DFT results

* monoclinic RbGeF$_2$Cl in P2$_1$/m, no. 11, Br-for-Cl substitution, 1/6 substitution: DFT (r2SCAN) calculated largest energy gap near the Fermi level 4.125 eV, calculated occupied-unoccupied gap 4.125 eV
* tetragonal BeZn$_3$Se$_4$ in I-42m, no. 121: DFT (r2SCAN) G-modulus 35.2 GPa, tensile modulus 90.1 GPa, lateral contraction ratio ν 0.28, ρ$_{calc}$ 5.10 g/cm^3, inverse volume compressibility 68.7 GPa, Ranganathan–Ostoja-Starzewski anisotropy index 0.65
* In3GaSe4 in Pm, sheet, 2 layers: r²SCAN+D3(BJ) (remark: doubtful) surface electron affinity (EA) 4.52 eV
* Zr5ZnAl4 in P4/mmm: DFT (r2SCAN) maximum ρλ over the transport axes 25.5 ×10⁻¹⁶ Ω m², spin polarization of the current 8 %